Simulation summary

| Formula | Symmetry | System | Theory | Remark | Result |
|---|---|---|---|---|---|
| Ga8As7P | F-43m, cubic | As on the Ga site, Wyck. 16e, frac. coords [0.13, 0.13, 0.13] | HSE06 | further charges may be stable | trap level Et − Ev (+2/+1) 0.54 eV; trap depth Ec − Et (+2/+1) 0.95 eV; trap level Et − Ev (+1/0) 0.86 eV; trap depth Ec − Et (+1/0) 0.63 eV |
| 3C-carborundum | - | Si on the C site | DD-RSH-CAM | further charges may be stable | trap level Et − Ev (+1/0) 0.53 eV; trap depth Ec − Et (+1/0) 1.92 eV |
| InAlSb2 | P-4m2, tetragonal | Sb-site O | HSE06 | - | trap level Et − Ev (+1/-1) 0.51 eV; trap depth Ec − Et (+1/-1) 0.75 eV |
| monoclinic gallium sesquioxide | - | defect pair of Ga-site Ca and Ga-site Be | PBE0 | - | trap level Et − Ev (0/-1) 1.94 eV; trap level Et − Ev (-1/-2) 2.23 eV |
| La3AgSiS7 | P6_3, hexagonal | Ag-site Sr | HSE06 | - | trap level Et − Ev (+1/0) 2.74 eV; trap depth Ec − Et (+1/0) 0.06 eV |
| InGaZnO4 (indium gallium zinc oxide) | P2/m, monoclinic | defect pair of O-site N and O-site N, modeled as an ordered alloy | HSE06 | - | trap level Et − Ev (+2/+1) 2.04 eV; trap depth Ec − Et (+2/+1) 0.95 eV; trap level Et − Ev (+1/-1) 2.15 eV; trap depth Ec − Et (+1/-1) 0.83 eV; trap level Et − Ev (-1/-2) 2.33 eV; trap depth Ec − Et (-1/-2) 0.66 eV |
| SiNO glass (atomic ratio Si:N:O = 40:40:20) | - | holes trapped by the film itself, mean across sites | r2SCAN | the same calculation in HSE06 failed its lab check in oxides; a learned potential made the glass | trap level Et − Ev (+1/0) -0.09 eV |
| In2TeO6 (indium tellurate) | P321, trigonal | In on the Te site, 1a (0, 0, 0) | HSE06 | - | trap level Et − Ev (-1/-2) 1.66 eV; trap depth Ec − Et (-1/-2) 1.42 eV; trap level Et − Ev (-2/-3) 2.24 eV; trap depth Ec − Et (-2/-3) 0.84 eV |
| Hg2ZnTe3 | Cc | Hg vacancy, site 4a at 0 0.08 0 | HSE06 | - | trap level Et − Ev (0/-2) 0.21 eV; trap depth Ec − Et (0/-2) 0.45 eV |
| ErPO4 (erbium(III) phosphate) | I4_1/amd, tetragonal | O-site S | DD-RSH-CAM | further charges may be stable; 4f levels left out | trap level Et − Ev (+4/+2) 1.37 eV; trap depth Ec − Et (+4/+2) 8.75 eV; trap level Et − Ev (+2/0) 2.94 eV; trap depth Ec − Et (+2/0) 7.17 eV; trap level Et − Ev (0/-2) 7.84 eV; trap depth Ec − Et (0/-2) 2.27 eV |
| α-aluminum(III) oxide | R-3c, rhombohedral | defect pair of Al-site Ge and Al-site C | HSE06 | C_Al–Ge_Al(-4) can rearrange into a lower defect; C_Al–Ge_Al(-4) has rearranged away from the named sites; the host may rearrange around C_Al–Ge_Al(-4); C_Al–Ge_Al(-4) may not be converged; C_Al–Ge_Al(-6) has rearranged away from the named sites; some electrons of C_Al–Ge_Al(-6) may be the host's own; C_Al–Ge_Al(-6) may not be converged | trap level Et − Ev (-4/-6) 7.54 eV; trap depth Ec − Et (-4/-6) 0.56 eV |
| YBO2Se | Cmc2_1, orthorhombic | O-site F, 4a (0, 0.12, 0.52) | HSE06 | - | trap level Et − Ev (+1/0) 2.80 eV; trap depth Ec − Et (+1/0) 0.48 eV; trap level Et − Ev (0/-1) 2.94 eV; trap depth Ec − Et (0/-1) 0.34 eV |
| gamma-YPS | - | interstitial Y | HSE06 | - | trap level Et − Ev (+3/+2) 4.07 eV; trap depth Ec − Et (+3/+2) 2.66 eV; trap level Et − Ev (+2/+1) 5.11 eV; trap depth Ec − Et (+2/+1) 1.61 eV; trap level Et − Ev (+1/0) 5.92 eV; trap depth Ec − Et (+1/0) 0.81 eV |
| CaZnSi2O6 clinopyroxene | - | Ca-site Li | HSE06 | further charges may be stable | trap level Et − Ev (0/-1) 0.63 eV; trap depth Ec − Et (0/-1) 5.54 eV |
| K2LiGaF6 | Fm-3m, cubic | H interstitial defect | HSE06 | - | trap level Et − Ev (+1/-1) 6.52 eV; trap depth Ec − Et (+1/-1) 2.51 eV |
| MgHgSi2P4 | I-4, tetragonal | Si monovacancy, Wyckoff position 2d (0, 0.5, 0.75) | r2SCAN with HSE06 band edges | further charges may be stable | trap level Et − Ev (-2/-4) 2.07 eV; trap depth Ec − Et (-2/-4) 0.13 eV |
| monoclinic HfO2 | P21/c | Zr on Hf's site | r2SCAN | - | trap level Et − Ev (0/-1) 4.71 eV |
| stannite Ag2CdGeSe4 | - | Se-site N | DD-RSH-CAM | - | trap level Et − Ev (0/-1) 0.46 eV; trap depth Ec − Et (0/-1) 0.73 eV |
| BaHfSi3O9 | P-6c2, hexagonal | H interstitial defect | r2SCAN with HSE06 band edges | - | trap level Et − Ev (+1/-1) 4.17 eV; trap depth Ec − Et (+1/-1) 2.30 eV |
| Bi2TeO6 | P2_1/c, monoclinic | O monovacancy, Wyck. 4e, frac. coords [0.14, 0.09, 0.22] | DD-RSH-CAM | further charges may be stable | trap level Et − Ev (+2/0) 2.95 eV; trap depth Ec − Et (+2/0) 3.14 eV |
| Pt2SnS6 | C2/m | F on S's site, site 4i at 0.33 0 0.9 | HSE06 | - | trap level Et − Ev (+1/0) 0.89 eV; trap depth Ec − Et (+1/0) 1.04 eV; trap level Et − Ev (0/-1) 1.84 eV; trap depth Ec − Et (0/-1) 0.09 eV |
| CdBeS2 | Pna2_1, orthorhombic | Be-site Al | DD-RSH-CAM | - | trap level Et − Ev (+1/-1) 3.92 eV; trap depth Ec − Et (+1/-1) 0.23 eV |
| MgHgO2 | R-3m | interstitial O | r2SCAN with HSE06 band edges | - | trap level Et − Ev (+1/0) 0.79 eV; trap depth Ec − Et (+1/0) 2.43 eV; trap level Et − Ev (0/-2) 2.65 eV; trap depth Ec − Et (0/-2) 0.56 eV |
| HfZrO4 (hafnium zirconate) | Pc, monoclinic | defect pair of Hf-site Si and Hf-site La, modeled as an ordered alloy | r2SCAN | La_Hf–Si_Hf(-1) can rearrange into a lower defect | trap level Et − Ev (0/-1) 0.49 eV |